Simulation summary

With MS1, we obtain for zircon-type titanium orthosilicate a unit cell volume of 236.0 Å³ and a number of formula units Z of 4.